First-principles data

* Mn2Fe3 (C2/m): MACE-MPA-0 (machine-learned potential) volume of the unit cell 110.7 Å³, number of formula units Z 2
* Rh3IrPt12 (P4/mmm): r2SCAN conventional cell volume (16 atoms) 238.9 Å³
* full-Heusler VRu2Ga: rSCAN cell volume (16 atoms) 213.6 Å³
* rhombohedral RbGeI3 (R3m): rSCAN cell volume (hexagonal axes, Z = 3) 615.1 Å³
* SrCoSi (P4/nmm): r2SCAN unit-cell volume (6 atoms) 137.1 Å³
* Y4In3GaSe2 (Pm): PBEsol unit cell volume 239.8 Å³, number of formula units Z 1, volume per atom 23.98 Å³
* rhombohedral BaBiO3: r2SCAN unit cell volume (hexagonal axes, 30 atoms) 498.7 Å³, volume per atom 16.62 Å³
* NaLiAgAs (F-43m): PBEsol cell volume V (Z = 4) 274.7 Å³